Computed values

Fe2NiB2 in #127, Al replacing Fe (AlFe), site fraction 1/16; PET-OMat-S (machine-learned potential); substitutional energy: 0.15 eV
PdNi2Ga in P4/mmm, +1.6% biaxial strain in the (110) plane; r2SCAN; lowest optical phonon frequency at Γ (imaginary shown as negative): 114.5 cm-1
La2PtSi in #38; r2SCAN; perceptual lightness L*: 76; CIE a*: 1; b* coordinate in CIELAB colour space: 8; C* (CIELAB color): 8
LaMn2Sb2 in P-3m1; r2SCAN; bulk modulus B_0: 59 GPa
LaRh3Ge2 in #191; r2SCAN; avg. Bader charge (La): 1.64 e; avg. Bader charge (Rh): -0.64 e; avg. Bader charge (Ge): 0.14 e
Sc2ZrO in P63/mmc; SevenNet-l3i5 (machine-learned potential) (remark: doubtful: it relaxed to a cell whose proportions differ from the given one's by over 8%); bulk modulus B_0: 95 GPa
AgRu2(P2O7)2 in #2; r2SCAN; mean onsite force constant of the silver atoms: 51 N/m; mean onsite force constant of the ruthenium atoms: 537 N/m; mean onsite force constant of the phosphorus atoms: 909 N/m; mean onsite force constant of the oxygen atoms: 353 N/m
cubic Li3Sb (100)/tetragonal ZnSb2O6 (100) interface; r2SCAN+rVV10; work of separation W_sep: 1.94 J/m2; shortest distance across the interface: 1.81 angstrom